Computed values

formula & space group & functional & result \\
\hline
TiTa$_2$Nb intermetallic & Fm-3m & r2SCAN & magnetisation μ$_{0M}$ 0.20 T; DOS spin polarization at E$_F$ 0.0 % \\
sodium chromium titanium sulfide (Na$_3$CrTi$_2$S$_6$) & C2/m & r2SCAN & magnetisation μ$_{0M}$ 0.054 T; DOS spin polarization at E$_F$ -100 % \\
La2Mn3Cu9As7 & P-6 & r2SCAN & magnetisation μ$_{0M}$ 0.17 T; DOS spin polarization at E$_F$ -21 % \\
C24H18CuN2O8 & P-1 & r2SCAN+rVV10 & magnetisation μ$_{0M}$ 0.022 T \\
CaEuP2O7 & P-1 & r2SCAN & magnetisation μ$_{0M}$ 0.56 T \\
Sc$_4$AuC$_2$Bi & P-6m2 & r2SCAN & magnetisation μ$_{0M}$ 0.059 T; DOS spin polarization at E$_F$ 8 % \\
Ba$_6$SbS$_4$ & Cmcm & r2SCAN+rVV10 & magnetisation μ$_{0M}$ 0.028 T; DOS spin polarization at E$_F$ 41 % \\
Rb$_2$NpBr$_4$Cl$_2$ & C2/m & r2SCAN+rVV10 & magnetisation μ$_{0M}$ 0.12 T \\
CaEu(CN$_2$)Br$_2$ & Cm & r2SCAN & magnetisation μ$_{0M}$ 0.55 T \\
lanthanum gallium arsenide (La$_{10}$Ga$_3$As$_3$) & P-62m & r2SCAN & magnetisation μ$_{0M}$ 0.018 T; DOS spin polarization at E$_F$ -11 % \\
Mn$_6$Ge$_2$P & P-62m & r2SCAN & magnetisation μ$_{0M}$ 1.72 T; DOS spin polarization at E$_F$ -16 % \\
scandium niobium oxide (Sc$_6$NbO$_{12}$) & R-3 & r2SCAN & magnetisation μ$_{0M}$ 0.054 T; DOS spin polarization at E$_F$ -92 % \\
Fe$_3$Pt$_5$ intermetallic & C2/c & r2SCAN & magnetisation μ$_{0M}$ 1.19 T; DOS spin polarization at E$_F$ -47 % \\
silver nickel platinum oxide (Ag$_3$Ni$_3$PtO$_8$) & C2/m & r2SCAN+U & magnetisation μ$_{0M}$ 0.19 T; DOS spin polarization at E$_F$ 97 % \\
yttrium nickel telluride (Y$_2$Ni$_2$Te) & P-6m2 & r2SCAN & magnetisation μ$_{0M}$ 0.099 T; DOS spin polarization at E$_F$ -5 % \\
cerium protactinium oxide (Ce$_6$Pa$_4$O$_{19}$) & Cm & r2SCAN & magnetisation μ$_{0M}$ 0.17 T; DOS spin polarization at E$_F$ 92 % \\